Simulation summary

Compound & Symmetry & Theory & Volume of the unit cell [Å³] & Number of atoms in the cell \\
\hline
cubic InNiSb & No. 216 & PBEsol & 236.6 & 12 \\